According to r2SCAN, tetragonal Fe3PtAl4 in No. 123 has a formation energy of -0.4 eV per atom.
According to r2SCAN, tetragonal Y5IrIn4 in No. 123 has a net magnetic moment of 0.0 μB per atom.
According to r2SCAN, orthorhombic ScHfRh4Si2 in No. 38 has an electrons per atom (filled shells, Sc 3d) of 1.8, a band centre from the Fermi level (filled shells, Sc 3d) of -2.51 eV, an electrons per atom (filled shells, Hf 5d) of 2.9, a band centre from the Fermi level (filled shells, Hf 5d) of -3.08 eV, an electrons per atom (filled shells, Rh 4d) of 8.4 and a band centre from the Fermi level (filled shells, Rh 4d) of -3.05 eV.
At the r2SCAN level, tetragonal V5Mn4Ru in No. 123 shows a magnetisation of 0.034 T and a spin polarisation at Fermi level of -2 %.
According to SCAN, cubic Rb2HgSe in No. 225 has a calculated smallest direct gap of 2.242 eV.
At the r2SCAN level, cubic CaLaMgIn in No. 216 shows a reflectance (450 nm) of 65 %, a reflectance (550 nm) of 66 %, a reflectance (633 nm) of 61 % and a reflectance (650 nm) of 60 %.
According to r2SCAN, tetragonal Cu2MgGeTe4 in No. 121 has a lattice thermal conductivity in its best direction at 300 K by the Boltzmann equation in r2SCAN of 6.81 W/(m K).
According to HSE06, an orthorhombic Y2PdGe(010) slab in No. 38 (slab thickness = 11.6 Å) has a density of states within about 0.2 eV of the Fermi level of 0.462 states/eV per atom.
According to HSE06, rhombohedral Cs2LaCu3F12 in No. 166 has a calculated gap of one spin of 7.41 eV.
At the v2-sregTM level, orthorhombic Co2RhNi3Zn6 in No. 71 shows a density of states within about 0.4 eV of the Fermi level of 0.632 states/eV per atom.
According to r2SCAN, monoclinic TaPd8Au2 in No. 12 (remark: metallic, and in good metals electrons carry most of the heat) has a bulk over shear modulus of 2.85, a longitudinal sound speed of 4.44 km/s, a transverse sound speed of 2.17 km/s, a mean sound speed of 2.44 km/s, a Debye temperature of 291 K and a minimum lattice thermal conductivity of 0.79 W/(m K).
At the r2SCAN level, orthorhombic Pt14CuGe in No. 65 shows a states at the Fermi level per eV per atom of its element (Pt 5d) of 0.86, a states at the Fermi level per eV per atom of its element (Cu 3d) of 0.35, a states at the Fermi level per eV per atom of its element (Ge 4s) of 0.093 and a states at the Fermi level per eV per atom of its element (Ge 4p) of 0.17.